DFT results

r2SCAN+rVV10 predicts that SnH₂F₂ [#4] has an electron effective mass me* at 4° to [101] of 0.44 m₀, an electron effective mass along the b axis of 0.85 m₀ and an electron effective mass me* at 4° to [101̄] of 1.1 m₀.
DFT-r2SCAN gives NaAg₂F₃ [#59] a me* along c of 0.47 m₀, an electron effective mass along the b axis of 0.54 m₀ and a me* along a of 0.58 m₀.
r2SCAN+U predicts that Zn2V3O8 [C2/m] has an electron effective mass me* at 5° from the (001) normal of 3.1 m₀, an electron effective mass along a direction 5° from [100] of 32 m₀ and an electron effective mass along the b axis of 32 m₀.
r2SCAN+U gives CoSb(PO₄)₂ [#2] an electron effective mass along a direction 6° from [100] of 1.2 m₀, an effective electron mass at 3° to the b* axis of 1.9 m₀ and an electron effective mass me* at 6° from the (001) normal of 2.7 m₀.
r2SCAN+rVV10 gives RbAgPdCl₆ [#149] an in-plane (ab) electron effective mass of 6.8 m₀ and a me* along c of 6.3 m₀.
r2SCAN+rVV10 predicts that CsCoScTe3 [Cmcm] has a me* along c of 0.69 m₀, a me* along a of 2.2 m₀ and an electron effective mass along the b axis of 42 m₀.
DFT-r2SCAN predicts that Ca4GaNbO8 [P21/c] has an electron effective mass along the b axis of 3.1 m₀, an effective mass of electrons at an angle of 6° to the crystallographic c axis of 5.7 m₀ and an electron eff. mass (6° off the (100) normal) of 16 m₀.
DFT-r2SCAN gives K₃NaRe₂O₉ [#194] an in-plane (ab) electron effective mass of 6.7 m₀ and a me* along c of 1.5 m₀.
r2SCAN+U+rVV10 gives K2CoCl4 [P21/m] an effective mass of electrons at an angle of 3° to the crystallographic c axis of 27 m₀.
r2SCAN+U gives beta-chromium arsenate a me* along c of 1.2 m₀, an electron effective mass along the b axis of 1.4 m₀ and a me* along a of 4.0 m₀.
DFT-r2SCAN gives ZnGeTeO₆ [#163] an in-plane (ab) electron effective mass of 0.28 m₀ and a me* along c of 0.34 m₀.
DFT-r2SCAN gives NaSb₂F₇·H₂O [#14] an electron effective mass along a direction 30° from [100] of 1.3 m₀, an electron effective mass along the b axis of 3.0 m₀ and an electron effective mass me* at 14° to [101] of 4.1 m₀.
r2SCAN+rVV10 predicts that C₂₀H₆F₁₀N₂ [#2] has an electron eff. mass (26° off the (100) normal) of 0.64 m₀, an electron effective mass me* at 14° to [11̄0] of 1.7 m₀ and an electron effective mass me* at 14° from the (001) normal of 12 m₀.
r2SCAN+U predicts that AcCrRuO6 [C2] has an electron eff. mass (11° off the (100) normal) of 3.3 m₀, an electron effective mass along the b axis of 5.6 m₀ and an effective mass of electrons at an angle of 11° to the crystallographic c axis of 13 m₀.
DFT-r2SCAN predicts that LiBeBO3 [P-1] has an effective mass of electrons at an angle of 13° to the crystallographic c axis of 0.43 m₀, an electron eff. mass (20° off the (100) normal) of 0.77 m₀ and an effective mass of electrons at an angle of 22° to the crystallographic b axis of 0.95 m₀.
DFT-r2SCAN predicts that Li₃Bi₂PuS₆ [#12] has an electron effective mass along the b axis of 5.2 m₀, an electron effective mass along a direction 4° from [100] of 6.5 m₀ and an electron effective mass me* at 4° from the (001) normal of 28 m₀.
DFT-r2SCAN predicts that CeB12H12 [P31c] has an in-plane (ab) electron effective mass of 3.8 m₀ and a me* along c of 10 m₀.
r2SCAN+rVV10 predicts that KAuUSe3 [Cmcm] has a me* along c of 1.2 m₀ and a me* along a of 6.5 m₀.
r2SCAN+rVV10 predicts that C₁₆H₁₂Cl₃NO₃ [#2] has an electron effective mass me* at 13° to [110] of 40 m₀.
r2SCAN+rVV10 gives CsCrTe₂ [#160] an in-plane (ab) electron effective mass of 0.95 m₀.
DFT-r2SCAN predicts that TlAs₂O₆ [#162] has an in-plane (ab) electron effective mass of 0.33 m₀ and a me* along c of 0.26 m₀.
r2SCAN+rVV10 predicts that C₄H₆O₇Sr [#4] has an effective mass of electrons at an angle of 4° to the crystallographic c axis of 6.0 m₀, an electron effective mass along the b axis of 7.9 m₀ and an electron eff. mass (4° off the (100) normal) of 12 m₀.
DFT-r2SCAN predicts that Rb2PdH4 [P42/mnm] has an in-plane (ab) electron effective mass of 1.7 m₀ and a me* along c of 0.58 m₀.
DFT-r2SCAN gives La₂SnO₅ [#55] a me* along c of 0.34 m₀, an electron effective mass along the b axis of 0.49 m₀ and a me* along a of 0.55 m₀.
r2SCAN+rVV10 gives NiV₂Se₄ [#164] an in-plane (ab) electron effective mass of 1.4 m₀.
DFT-r2SCAN predicts that Ag3In(PO4)2 [C2/m] has an electron effective mass perpendicular to the bc plane of 0.40 m₀, a me* along c of 0.43 m₀ and an electron effective mass along the b axis of 0.52 m₀.
r2SCAN+rVV10 gives GeVSe₃ [#2] an electron effective mass me* at 17° from the (001) normal of 2.4 m₀, an electron effective mass along a direction 15° from [100] of 20 m₀ and an effective mass of electrons at an angle of 26° to the crystallographic b axis of 26 m₀.
r2SCAN+rVV10 predicts that CH₄MoN₂O₄ [#13] has a me* along a of 2.4 m₀.
r2SCAN+rVV10 gives Cs₃Rb₂I₅ [#12] an electron effective mass along a direction 8° from [100] of 0.36 m₀ and an electron effective mass perpendicular to that direction of 0.35 m₀.
r2SCAN+rVV10 gives AgOCN [P21/m] an effective mass of electrons at an angle of 27° to the crystallographic c axis of 0.92 m₀, an electron eff. mass (27° off the (100) normal) of 2.1 m₀ and an electron effective mass along the b axis of 3.2 m₀.
r2SCAN+U predicts that SrHgNiF6 [P-31c] has an in-plane (ab) electron effective mass of 0.68 m₀ and a me* along c of 0.82 m₀.
r2SCAN+rVV10 predicts that Rb₂K₃InI₆ [#12] has an electron effective mass along the b axis of 0.33 m₀, a me* along c of 1.1 m₀ and an electron effective mass perpendicular to the bc plane of 43 m₀.